{"compound": "calcite-type GaBO3", "space_group": "R-3c", "system": "holes in the valence band", "method": "r²SCAN + spin-orbit coupling", "S at carrier concentration 1e+18 cm⁻³ and T = 300 K [μV K⁻¹]": 798, "S at carrier concentration 1e+19 cm⁻³ and T = 300 K [μV K⁻¹]": 600, "S at carrier concentration 1e+20 cm⁻³ and T = 300 K [μV K⁻¹]": 403, "S at carrier concentration 1e+21 cm⁻³ and T = 300 K [μV K⁻¹]": 214}
{"compound": "CuSiAsS", "space_group": "R3m", "system": "holes in the valence band", "method": "r²SCAN + spin-orbit coupling", "remark": "The undoped crystal's own electrons and holes change the coefficient by 10 μV/K or more up to 10¹⁹ per cm³ at 600 K and up to 10²⁰ at 900 K, and the second set's often at heavier doping and lower temperature too. Those values, of which some even have their sign reversed, hang on the gap, and on giving electrons and holes the same relaxation time. r2SCAN usually makes a gap too narrow. HSE06 gives these bands a gap of 0.99 eV", "S at carrier concentration 1e+18 cm⁻³ and T = 300 K [μV K⁻¹]": 533, "S at carrier concentration 1e+19 cm⁻³ and T = 300 K [μV K⁻¹]": 338, "S at carrier concentration 1e+20 cm⁻³ and T = 300 K [μV K⁻¹]": 155, "S at carrier concentration 1e+21 cm⁻³ and T = 300 K [μV K⁻¹]": 41}
{"compound": "ordered Mg0.5Cd0.5SnAs2", "space_group": "I-4", "system": "CB electrons", "method": "r²SCAN + spin-orbit coupling", "remark": "The undoped crystal's own electrons and holes change the coefficient by 10 μV/K or more up to 10¹⁸ per cm³ at 900 K, and the second set's often at heavier doping and lower temperature too. Those values hang on the gap, and on giving electrons and holes the same relaxation time. r2SCAN usually makes a gap too narrow. HSE06 gives these bands a gap of 0.80 eV", "S at carrier concentration 1e+18 cm⁻³ and T = 300 K [μV K⁻¹]": -140, "S at carrier concentration 1e+19 cm⁻³ and T = 300 K [μV K⁻¹]": -45}
{"compound": "WMoSe4", "space_group": "P-3m1", "system": "holes", "method": "r²SCAN + spin-orbit coupling", "remark": "The undoped crystal's own electrons and holes change the coefficient by 10 μV/K or more up to 10¹⁸ per cm³ at 900 K, and the second set's often at heavier doping and lower temperature too. Those values hang on the gap, and on giving electrons and holes the same relaxation time. r2SCAN usually makes a gap too narrow. HSE06 gives these bands a gap of 1.31 eV", "S at carrier concentration 1e+18 cm⁻³ and T = 300 K [μV K⁻¹]": 496, "S at carrier concentration 1e+19 cm⁻³ and T = 300 K [μV K⁻¹]": 301, "S at carrier concentration 1e+20 cm⁻³ and T = 300 K [μV K⁻¹]": 135, "S at carrier concentration 1e+21 cm⁻³ and T = 300 K [μV K⁻¹]": 35}